DFT (r2SCAN) predicts that V2Ni3Ir4 (C2/m) has a DOS at the Fermi level of 0.93 per eV per atom. DFT (r2SCAN) predicts that TiWB4 (Immm) has a DOS at the Fermi level of 0.30 per eV per atom. r2SCAN+U+rVV10 predicts that KCuMn2Br8 (P-3) has a DOS at the Fermi level of 0.15 per eV per atom. DFT (r2SCAN) gives Ni12SiSb3 (P4/mmm) a DOS at the Fermi level of 0.77 per eV per atom.